Simulation summary

We ran r2SCAN on SrPd6Si4 (P-6m2) and found that its color coordinate L* is 74, its CIELAB a* (+ red, − green) is 2, its color parameter b* is 4 and its C* value in CIELAB color space is 4.
We ran r2SCAN+rVV10 on Ag1 Ge1 Te4 (P21/m) and found that its Fermi-level DOS projected onto Ag 4d orbitals (per eV per Ag atom) is 0.27, its Fermi-level DOS projected onto Ge 4s orbitals (per eV per Ge atom) is 0.051, its Fermi-level DOS projected onto Ge 4p orbitals (per eV per Ge atom) is 0.090, its Fermi-level DOS projected onto Te 5s orbitals (per eV per Te atom) is 0.016 and its Fermi-level DOS projected onto Te 5p orbitals (per eV per Te atom) is 0.53.
We ran SevenNet-l3i5 (machine-learned potential) on ZrNiCuAl (P-6m2) and found that its mean atomic volume is 15.3 Å³/atom.
Experiment gives V2O5 (Pmmn) a band gap of 2.2 eV (indirect). We ran HSE06+D3(BJ) on α-vanadium pentoxide (Pmmn) and found that its calculated band gap is 3.55 eV.
When AgAcPb2Se4 (I4/mmm) is calculated with TASK, the harmonic average of the effective mass of holes over crystal directions is 0.355 m₀.
We ran HSE06 on B3 Cr1 O9 Sr3 (R-3) and found that its electronic contribution to the dielectric constant is 3.17, its refr. index is 1.78, its Δn is 0.049, its reflectance in the transparent region below the gap is 0.079 and its electronic polarisability is 18.7 Å³ per formula unit.
When Ce1 S4 Sm1 Tl2 (P2/m) is calculated with r2SCAN+rVV10, the E_f is -1.69 eV per atom.
We ran r2SCAN on B6 Br1 Cs3 H12 Se4 (P63mc) and found that its main Raman peak position is 2489 cm-1, its strongest Raman peak area as % of total spectral area is 17, its Raman scattering efficiency of the most intense mode is 150 ×10⁻⁹ per cm per sr, its total Raman efficiency S_tot is 910 ×10⁻⁹ per cm per sr and its average electronic dielectric constant is 3.08.